* PtNi$_2$Te$_3$Se$_2$S [No. 1]: r²SCAN+rVV10 ΔE$_f$ -0.33 eV/atom